Computed values

crystal, space group, case, method, remark, result
rhombohedral F6GaNi, "R-3, #148", for T = 300 K, r2SCAN+U, -, phonon frequency below which 50% of the heat is carried for a grain size of 100 nm 97 cm-1; phonon frequency below which 90% of the heat is carried for a grain size of 100 nm 285 cm-1
Fm-3m TiC(100) on Pa-3 MgSe2(100), -, -, r2SCAN+rVV10 with HSE06 band edges, this method failed a lab check: a barrier's change between two metals on one substrate, electron Schottky barrier 1.93 eV; hole Schottky barrier 0.73 eV
monoclinic ordered PdGe0.5Si0.5, "P2_1, #4", -, LAK, -, electronic DOS in a window of about ±0.2 eV centered on the Fermi energy 0.267 states/eV per atom
Ca2Pd3P3, Immm, -, r²SCAN, -, unscreened Drude plasma frequency ħω_p 3.12 eV; minimum unscreened plasma energy over polarizations 1.98 eV; first (lowest) plasmon energy 15.91 eV; solar absorptivity of the opaque material 53 %; luminous transmittance T_lum for a 10 nm thin film 42 %; hyperbolic spectral bandwidth Δ(ħω) 0.00 eV
perovskite CdO3Sn, -, -, r²SCAN, -, net magnetic moment μ 0.00 μB/atom
tetragonal HfMnRu2, "P4/mmm, #123", -, r²SCAN, -, ωp 4.75 eV; root-mean-square Fermi velocity 5.38 ×10⁵ m/s; ρλ 13.0 ×10⁻¹⁶ Ω m²; plasma frequency along the direction where it is lowest 4.63 eV; Drude plasma energy (maximum over directions) 4.99 eV; ρ0λ along the best axis 12.1 ×10⁻¹⁶ Ω m²
KSc2F7, Cmmm, -, r²SCAN, -, electron polaron coupling constant α 9.52; mean longitudinal optical phonon energy 54 meV
tetragonal BiLa3Sn4, "I4/mcm, #140", "Ga(Sn) center, 1 out of 16", HSE06, -, electronic DOS in a window of about ±0.4 eV centered on the Fermi energy 0.457 states/eV per atom